Crystal & Space group & Functional & Result \\
\hline
V$_{23}$C$_{6}$ & Fm-3m & DFT-r2SCAN & conventional cell volume 1315 Å³; number of atoms in the cell 116 \\
Pt$_{3}$PdSi$_{4}$ & Cc & DFT-PBEsol & conventional cell volume (32 atoms) 473.4 Å³; volume per atom 14.80 Å³ \\